1. K2ClBr in R-3m: GGA-PBE cell volume (hexagonal axes, 12 atoms) 421.0 Å³
2. AsTe in Fm-3m: PET-OMat-S (machine-learned potential) conventional cell volume (Z = 4) 208.1 Å³, volume per atom 26.01 Å³
3. TaIrSn in P-4m2, #115: r²SCAN unit cell volume 239.6 Å³, number of atoms in the cell 12
4. GdCuGaGe24Si32P5 in P1: r²SCAN unit cell volume (Z = 1) 1348 Å³
5. LaAuO2 in P6_3/mmc, #194: r²SCAN cell volume V 154.9 Å³, number of formula units Z 2
6. Ba23Sr6NiO30 in P1: PBE0 unit cell volume (60 atoms) 1212 Å³
7. Fe4CoMn3 in P4/mmm, #123: GGA-PBEsol (remark: doubtful) unit cell volume (8 atoms) 82.84 Å³
8. ordered Ba0.25Sr0.75O2 in Fmmm, #69: r²SCAN cell volume V 764.6 Å³, number of atoms in the cell 48
9. GeSn2Se2Te in Fmm2: GGA-PBEsol unit-cell volume 629.2 Å³, number of formula units Z 4
10. ScTi4Si3 in Cmcm, #63: GGA-PBE cell volume 518.4 Å³, number of atoms in the cell 32
11. tungsten disilicide in Fmmm, #69: GGA-PBEsol cell volume (12 atoms) 160.6 Å³
12. La2CCl2 in P-3m1: GGA-PBE cell volume V (5 atoms) 144.4 Å³
13. Al4PAs3 in R3m: MACE-MPA-0 (machine-learned potential) cell volume V (hexagonal axes, 24 atoms) 543.9 Å³
14. Cr3Si-type V3Ni: r²SCAN unit-cell volume (8 atoms) 99.96 Å³, volume per atom 12.49 Å³
15. Np2NCl3 in C2/m: r²SCAN unit cell volume 595.7 Å³, number of atoms in the cell 24
16. NiAc2O4 in I4/mmm, #139: r2SCAN+U unit-cell volume (Z = 2) 204.3 Å³
17. TmTaO4 in P2/c: r2SCAN+rVV10 cell volume 141.1 Å³, number of atoms in the cell 12
18. CaSnF6 in R-3, #148: r²SCAN unit cell volume (hexagonal axes, Z = 3) 408.5 Å³, volume per atom 17.02 Å³
19. schiavinatoite (BNbO4): SevenNet-0 (machine-learned potential) unit cell volume (24 atoms) 221.3 Å³, volume per atom 9.222 Å³
20. Sr2MgH6 in P-3m1: OFR2 cell volume V (9 atoms) 105.5 Å³
21. lithium gallate in I-42d, #122: DFT-LDA conventional cell volume 167.0 Å³, number of formula units Z 4
22. CoNiAl2 in P4/mmm: GGA-PBE unit cell volume (Z = 1) 47.54 Å³
23. tetragonal germanium phosphide: rev-vdW-DF2 volume of the unit cell (Z = 2) 72.32 Å³, volume per atom 18.08 Å³
24. PdCrO2 in C2/m, #12: MACE-MPA-0 (machine-learned potential) conventional cell volume 96.21 Å³, number of formula units Z 2, volume per atom 12.03 Å³
25. WRu3Ga2 in P4/mmm, #123: r²SCAN volume of the unit cell 83.70 Å³, number of formula units Z 1
26. Cu2NiGeO5 in C2/m: GGA-PBEsol (remark: doubtful) cell volume (Z = 4) 416.6 Å³
27. Zr2GaC in P63/mmc: r²SCAN volume of the unit cell (Z = 2) 136.1 Å³
28. SbScS2Te in Cm, #8: HSE06+D3(BJ) conventional cell volume (20 atoms) 485.5 Å³
29. Mg3Au2In in Pmc2_1, #26: r²SCAN unit cell volume 235.0 Å³, number of formula units Z 2
30. wurtzite indium arsenide: GGA-PBE cell volume 117.9 Å³, number of formula units Z 2
31. B2 cesium auride: r²SCAN cell volume V 78.02 Å³, number of formula units Z 1, volume per atom 39.01 Å³
32. LiZnSH in R-3m, #166: GGA-PBEsol conventional cell volume (hexagonal axes) 338.7 Å³, number of atoms in the cell 24